Simulation summary

- NiAl (110) on top of orthorhombic BaTiO3 (010): r²SCAN+rVV10 (remark: this method failed a lab check: work of separation) ideal work of separation 1.30 J m⁻²